Simulation summary

With PET-OMat-S (machine-learned potential), we obtain for ScPdAs2 (scandium palladium arsenide) in P4/nmm a conventional cell volume (8 atoms) of 144.2 Å³ and a volume per atom of 18.03 Å³. With r2SCAN, we obtain for Zr3ScIr6In4 in Pm a conventional cell volume of 263.2 Å³ and a number of formula units Z of 1. With PBEsol, we obtain for LaZnAl2Ge (lanthanum zinc aluminum germanide) in I4mm a conventional cell volume of 195.5 Å³, a number of formula units Z of 2 and a volume per atom of 19.55 Å³. With r2SCAN, we obtain for VCl3 (vanadium chloride) in R-3 a conventional cell volume (hexagonal axes, 24 atoms) of 592.8 Å³. Calculations on Ti2PBr in P-6m2 with PBE yield a conventional cell volume (Z = 1) of 68.19 Å³. Calculations on CsCl-type TiRu with LDA yield a conventional cell volume of 27.65 Å³, a number of formula units Z of 1 and a volume per atom of 13.82 Å³. With r2SCAN, we obtain for rock-salt ZnSe a conventional cell volume of 150.3 Å³ and a number of atoms in the cell of 8. With rVV10, we obtain for Sc2BrCl5 in P1 a conventional cell volume (8 atoms) of 212.3 Å³. With r2SCAN, we obtain for Ag2Sn2Ge3P6 in I-42m a conventional cell volume of 1138 Å³ and a number of formula units Z of 4. With BEEF-vdW, we obtain for Y2NS in R3m a conventional cell volume (hexagonal axes, Z = 3) of 217.2 Å³ and a volume per atom of 18.10 Å³. With r2SCAN+SOC, we obtain for La2CoSn in R3m a conventional cell volume (hexagonal axes) of 307.0 Å³ and a number of atoms in the cell of 12. With r2SCAN, we obtain for TiTaMoMn in F-43m a conventional cell volume (16 atoms) of 247.2 Å³ and a volume per atom of 15.45 Å³. Calculations on hexagonal close-packed Ru with r2SCAN yield a conventional cell volume (2 atoms) of 27.10 Å³. Calculations on Ni4Cu9Al11 intermetallic in Cmmm with r2SCAN yield a conventional cell volume of 608.2 Å³ and a number of atoms in the cell of 48. Calculations on Y2Ni9In intermetallic in Cmmm with r2SCAN yield a conventional cell volume (24 atoms) of 339.6 Å³. Calculations on Mn3Ga intermetallic in Pm-3n with PET-OMat-S (machine-learned potential) yield a conventional cell volume (Z = 2) of 92.98 Å³ and a volume per atom of 11.62 Å³.